Crystal  Theory  Result
monoclinic NbTe₂(201̄)/cubic ZnS(100) interface  r²SCAN+rVV10  d_min (film–substrate) 2.91 Å; potential step due to the interface dipole -0.32 eV
Co2Si-type Ni₂Ge(100)/triclinic HfZrO₄(001) [baddeleyite (001)] interface  r²SCAN+rVV10  d_min (film–substrate) 1.87 Å; potential step due to the interface dipole 0.77 eV
rhombohedral PdCoO₂(011̄2)/SnSe(100) (Pnma) interface  r²SCAN+rVV10  d_min (film–substrate) 2.27 Å; potential step due to the interface dipole 0.70 eV
tetragonal NbP(001)/tetragonal Ti₅Se₄(110) interface  r²SCAN+rVV10  d_min (film–substrate) 2.54 Å
orthorhombic RuB₂(100)/cubic Mg₂Ge(111) interface  r²SCAN+rVV10  d_min (film–substrate) 2.35 Å; potential step due to the interface dipole 2.69 eV
P63/mcm Nb5N6(0001) on Pnnm InS(010)  r²SCAN+rVV10  d_min (film–substrate) 2.37 Å; potential step due to the interface dipole -2.76 eV
Cmcm BaPd(010) on P42/mnm GeO2(100)  r²SCAN+rVV10  d_min (film–substrate) 2.59 Å; potential step due to the interface dipole -3.27 eV
α-Co₂Si(001)/tetragonal Ba₂PbO₄(112) interface  r²SCAN+rVV10  d_min (film–substrate) 1.66 Å; potential step due to the interface dipole 1.48 eV
face-centered cubic Rh(111)/triclinic In₄Sn₃O₁₂(001) interface  r²SCAN+rVV10  d_min (film–substrate) 2.02 Å; potential step due to the interface dipole -0.19 eV
cubic HfN(100)/sillenite-type Bi₁₂SiO₂₀(100) interface  r²SCAN+rVV10  d_min (film–substrate) 1.96 Å
cubic Ca(110)/cubic TlBr(110) interface  r²SCAN+rVV10  d_min (film–substrate) 2.79 Å; potential step due to the interface dipole -0.839 eV
body-centered cubic W(110)/tetragonal ZnSiAs₂(110) interface  r²SCAN+rVV10  d_min (film–substrate) 2.39 Å; potential step due to the interface dipole 0.54 eV
cubic Si(100)/emplectite BiCuS₂(001) interface  r²SCAN+rVV10  d_min (film–substrate) 2.29 Å; potential step due to the interface dipole -0.31 eV
trigonal PtSe₂(0001)/rhombohedral RbPrSe₂(0001) interface  r²SCAN+rVV10  d_min (film–substrate) 3.26 Å; potential step due to the interface dipole 2.76 eV
cubic HfB₁₂(100)/4H SiC(112̄0) interface  r²SCAN+rVV10  d_min (film–substrate) 1.59 Å; potential step due to the interface dipole -0.434 eV
monoclinic HfTe₃(001)/SiC(100) (F4̄3m) interface  r²SCAN+rVV10  d_min (film–substrate) 2.03 Å